formula & space group & functional & remark & result \\
\hline
cubic BiO$_6$Y$_3$ & Ia$\bar{3}$, no. 206 & r2SCAN+rVV10 & - & unit cell volume 1227 Å³; number of formula units Z 8 \\
SbAs5S3Se6 & Cm & r2SCAN+D3(BJ) & - & unit cell volume 691.9 Å³; number of atoms in the cell 30; volume per atom 23.06 Å³ \\
rhombohedral Sb$_2$Se$_2$SnTe$_2$ & R3m, no. 160 & PBE+D3(BJ) & - & unit cell volume (hexagonal axes) 605.9 Å³; number of atoms in the cell 21 \\
Ba2BiSbO6 & C2/m & rVV10 & - & unit cell volume (Z = 2) 325.8 Å³ \\
stishovite (SiO2) & P42/mnm & GGA-PBE & - & unit cell volume 48.40 Å³; number of formula units Z 2 \\
Ga4Al2PAs5 & R3 & PET-OMat-S (machine-learned potential) & - & unit cell volume (hexagonal axes) 835.5 Å³; number of formula units Z 3 \\
trigonal Br$_6$GaGeRb & P312, no. 149 & PET-OMat-S (machine-learned potential) & - & unit cell volume 333.9 Å³; number of formula units Z 1 \\
monoclinic AgNaS$_4$Y$_2$ & Pm, no. 6 & GGA-PBEsol & - & unit cell volume (Z = 1) 181.6 Å³; volume per atom 22.70 Å³ \\
Fe2CoAg & Pmmm & EAM (force field) & - & unit cell volume 52.87 Å³; number of formula units Z 1 \\
wurtzite ZnS & P63mc & GGA-PBEsol & - & unit cell volume (Z = 2) 76.83 Å³ \\
tetragonal In$_6$N$_4$Ni$_{13}$Pd$_5$ & P4/mmm, no. 123 & r²SCAN & - & unit cell volume 350.3 Å³; number of atoms in the cell 28; volume per atom 12.51 Å³ \\
PtNiSi4 & R-3m & GGA-PBEsol & - & unit cell volume (hexagonal axes, 18 atoms) 262.4 Å³ \\
triclinic Cl$_6$Cu$_2$NaPb & P1, no. 1 & r2SCAN+rVV10 & - & unit cell volume 221.8 Å³; number of formula units Z 1; volume per atom 22.18 Å³ \\
cubic MoTa & Pm$\bar{3}$m, no. 221 & r²SCAN & - & unit cell volume 33.24 Å³; number of atoms in the cell 2 \\
rhombohedral La$_3$Te$_4$ & R$\bar{3}$m, no. 166 & rVV10 & - & unit cell volume (hexagonal axes, 21 atoms) 808.1 Å³ \\
Cd4Mg4Se7Te & Pmm2 & PET-OMat-S (machine-learned potential) & - & unit cell volume 466.7 Å³; number of formula units Z 1; volume per atom 29.17 Å³ \\
monoclinic H$_6$K$_3$Lu & P2$_1$/c, no. 14 & HSE & - & unit cell volume 388.4 Å³; number of formula units Z 2 \\
trigonal Mn$_2$P$_2$Sr & P$\bar{3}$m1, no. 164 & HSE & doubtful: it relaxed to a cell whose proportions differ from the given one's by over 8% & unit cell volume 113.0 Å³; number of atoms in the cell 5 \\
orthorhombic MoO$_5$Ta & Pmma, no. 51 & r²SCAN & - & unit cell volume 172.3 Å³; number of formula units Z 2; volume per atom 12.30 Å³ \\
orthorhombic Ca$_2$La$_2$Zn & Cmcm, no. 63 & r²SCAN & - & unit cell volume 680.4 Å³; number of formula units Z 4 \\
orthorhombic Cs$_2$PdSb$_2$ & Cmcm, no. 63 & HSEsol & - & unit cell volume 820.4 Å³; number of formula units Z 4 \\
tetragonal CsI$_3$Pb & I4/mcm, no. 140 & GGA-PBE & - & unit cell volume 1016 Å³; number of atoms in the cell 20; volume per atom 50.81 Å³ \\
hexagonal AsNiZr & P6$_3$/mmc, no. 194 & r²SCAN & - & unit cell volume 190.7 Å³; number of atoms in the cell 12; volume per atom 15.89 Å³ \\
rhombohedral CaGe$_2$Pt & R$\bar{3}$m, no. 166 & DFT-LDA & - & unit cell volume (hexagonal axes, Z = 3) 228.7 Å³ \\